DFT results

- CoAu2Sn4 (C2/m): r²SCAN (remark: metallic, and in good metals electrons carry most of the heat) B/G ratio 2.45, longitudinal sound velocity vL 3.51 km s⁻¹, shear sound velocity 1.80 km s⁻¹, average sound velocity 2.02 km s⁻¹, θ_Debye 216 K, minimum lattice contribution to the thermal conductivity 0.51 W/m-K
- Sc5Sb3S (P63/mcm, no. 193): r²SCAN (remark: metallic, and in good metals electrons carry most of the heat) B/G ratio 1.61, longitudinal sound velocity vL 5.39 km s⁻¹, shear sound velocity 3.14 km s⁻¹, average sound velocity 3.48 km s⁻¹, θ_Debye 374 K, minimum lattice contribution to the thermal conductivity 0.85 W/m-K
- La8PtCu2 (C2/m, no. 12): r²SCAN (remark: metallic, and in good metals electrons carry most of the heat) B/G ratio 3.66, longitudinal sound velocity vL 2.81 km s⁻¹, shear sound velocity 1.26 km s⁻¹, average sound velocity 1.42 km s⁻¹, θ_Debye 136 K, minimum lattice contribution to the thermal conductivity 0.31 W/m-K
- Sr4Ru2O9 (P321, no. 150): r²SCAN B/G ratio 1.97, longitudinal sound velocity vL 5.48 km s⁻¹, shear sound velocity 3.01 km s⁻¹, average sound velocity 3.36 km s⁻¹, θ_Debye 409 K, minimum lattice contribution to the thermal conductivity 1.1 W/m-K
- henmilite Ca2Cu[B(OH)4]2(OH)4 (P-1): r²SCAN B/G ratio 1.67, longitudinal sound velocity vL 5.68 km s⁻¹, shear sound velocity 3.28 km s⁻¹, average sound velocity 3.64 km s⁻¹, θ_Debye 537 K, minimum lattice contribution to the thermal conductivity 1.7 W/m-K
- MnTa4S8 (P63/mmc, no. 194): r²SCAN (remark: metallic, and in good metals electrons carry most of the heat) B/G ratio 1.39, longitudinal sound velocity vL 4.45 km s⁻¹, shear sound velocity 2.70 km s⁻¹, average sound velocity 2.98 km s⁻¹, θ_Debye 334 K, minimum lattice contribution to the thermal conductivity 0.78 W/m-K
- C8H18N3OP (P-1, no. 2): r²SCAN+rVV10 B/G ratio 1.91, longitudinal sound velocity vL 3.88 km s⁻¹, shear sound velocity 2.15 km s⁻¹, average sound velocity 2.40 km s⁻¹, θ_Debye 350 K, minimum lattice contribution to the thermal conductivity 1.1 W/m-K
- Sr2Pt3Si5 (Ibam, no. 72): r²SCAN (remark: metallic, and in good metals electrons carry most of the heat) B/G ratio 2.11, longitudinal sound velocity vL 4.86 km s⁻¹, shear sound velocity 2.62 km s⁻¹, average sound velocity 2.92 km s⁻¹, θ_Debye 331 K, minimum lattice contribution to the thermal conductivity 0.81 W/m-K
- Li12Mg3Si4 (I-43d, no. 220): r²SCAN (remark: metallic, and in good metals electrons carry most of the heat) B/G ratio 1.03, longitudinal sound velocity vL 7.77 km s⁻¹, shear sound velocity 5.05 km s⁻¹, average sound velocity 5.54 km s⁻¹, θ_Debye 654 K, minimum lattice contribution to the thermal conductivity 1.6 W/m-K
- Ti4ZnC2 (Cmcm, no. 63): r²SCAN (remark: metallic, and in good metals electrons carry most of the heat) B/G ratio 1.55, longitudinal sound velocity vL 7.93 km s⁻¹, shear sound velocity 4.67 km s⁻¹, average sound velocity 5.18 km s⁻¹, θ_Debye 657 K, minimum lattice contribution to the thermal conductivity 1.7 W/m-K
- thulium manganite (TmMnO3) (Pnma, no. 62): r²SCAN+U B/G ratio 2.30, longitudinal sound velocity vL 5.94 km s⁻¹, shear sound velocity 3.12 km s⁻¹, average sound velocity 3.49 km s⁻¹, θ_Debye 467 K, minimum lattice contribution to the thermal conductivity 1.4 W/m-K
- BaMnSe2 (P21/c, no. 14): r²SCAN+rVV10 B/G ratio 2.68, longitudinal sound velocity vL 3.41 km s⁻¹, shear sound velocity 1.70 km s⁻¹, average sound velocity 1.91 km s⁻¹, θ_Debye 181 K, minimum lattice contribution to the thermal conductivity 0.38 W/m-K
- La2CuGe3 (Fmmm, no. 69): r²SCAN (remark: metallic, and in good metals electrons carry most of the heat) B/G ratio 1.43, longitudinal sound velocity vL 4.84 km s⁻¹, shear sound velocity 2.91 km s⁻¹, average sound velocity 3.22 km s⁻¹, θ_Debye 339 K, minimum lattice contribution to the thermal conductivity 0.74 W/m-K
- La3Ga4Al2 (C2/m, no. 12): r²SCAN (remark: metallic, and in good metals electrons carry most of the heat) B/G ratio 1.27, longitudinal sound velocity vL 5.04 km s⁻¹, shear sound velocity 3.12 km s⁻¹, average sound velocity 3.44 km s⁻¹, θ_Debye 353 K, minimum lattice contribution to the thermal conductivity 0.75 W/m-K
- Ru2MoSi (P4/mmm): r²SCAN (remark: metallic, and in good metals electrons carry most of the heat) B/G ratio 1.92, longitudinal sound velocity vL 7.05 km s⁻¹, shear sound velocity 3.90 km s⁻¹, average sound velocity 4.35 km s⁻¹, θ_Debye 545 K, minimum lattice contribution to the thermal conductivity 1.5 W/m-K
- Sc6RhSn2 (P-62m, no. 189): r²SCAN (remark: metallic, and in good metals electrons carry most of the heat) B/G ratio 2.30, longitudinal sound velocity vL 4.98 km s⁻¹, shear sound velocity 2.61 km s⁻¹, average sound velocity 2.92 km s⁻¹, θ_Debye 308 K, minimum lattice contribution to the thermal conductivity 0.71 W/m-K